Simulation summary

* C10H8FNO4 [P-1]: r2SCAN+rVV10 field gradient Vzz (N) -2.50 ×10²¹ V/m², field gradient's asymmetry (N) 0.40, quadrupole coupling size (N) 1.23 MHz, highest NQR line (N) 1.05 MHz, field gradient Vzz (F) 27.3 ×10²¹ V/m², field gradient's asymmetry (F) 0.19
* Co3LaSr2O8 [Pbcm]: r2SCAN+U density 5.89 g/cm³, energy above competing phases 29 meV/atom, states at Fermi level 0.07 per eV per atom
* MgZn3S2Se2 [R3m], -1% uniaxial strain along [0001]: r2SCAN+D3(BJ) volume 21.5 Å³/atom
* rock-salt ErAs(100) on top of orthorhombic Fe3Al2Si4(010): r2SCAN+rVV10 work of separation 1.36 J/m², shortest distance across 2.26 Å, contact potential 0.21 eV
* YMoFe11 [Imm2]: r2SCAN meta-GGA theoretical band gap 0.00 eV
* AlGaSb2 [P-4m2]: r2SCAN+rVV10 bulk over shear modulus 1.70, longitudinal sound speed 4.54 km/s, transverse sound speed 2.61 km/s, mean sound speed 2.90 km/s, Debye temperature 281 K, minimum lattice thermal conductivity 0.58 W/(m K)
* USrTlCl6 [P-31c]: r2SCAN+U net moment 0.33 μB/atom
* In2SrS4 [Fddd]: r2SCAN+rVV10 energy above hull 0.0 meV/atom, cohesive energy 4.09 eV/atom, density 4.11 g/cm³
* TiSn2Se6 [P-31m]: HSE06 hybrid DFT density of states within about 0.4 eV of the Fermi level 0.160 states/eV per atom
* Ca3Ni3PdO8 [R-3m]: r2SCAN+U Neel temperature 23 K, mean field temperature 40 K, Curie Weiss temperature 35 K, magnon bandwidth 16 meV, fastest magnon speed 0.84 km/s, slowest magnon speed 0.55 km/s
* HfBaSb2O8 [P-3m1]: optPBE-vdW volume 18.4 Å³/atom
* Al2In2P3Sb [Cm]: r2SCAN meta-GGA mean electron mass 0.15 m_e
* Bi2Ca3Te6 [R-3m]: r2SCAN+rVV10 isochoric specific heat at 298 K 0.205 J/(g K)
* ThZnPN [R-3m]: r2SCAN meta-GGA electron density of states mass 0.66 m_e, effective density of conduction states at 300 K 1.3e+19 per cm³, distance to the next conduction band 0.17 eV, hole mass 0.62 m_e, hole density of states mass 1.4 m_e, effective density of valence states at 300 K 4.1e+19 per cm³
* GaSiTe [R-3m]: r2SCAN+rVV10 shifted to the HSE06 gap refractive index at 589 nm (across c) 3.53, refractive index at 589 nm (along c) 3.52
* La4N2BrCl [P-6m2]: r2SCAN meta-GGA daylight through a 10 nm film 67 %, width of hyperbolic range 0.00 eV, mean interband ε2 from 800 to 2500 nm 25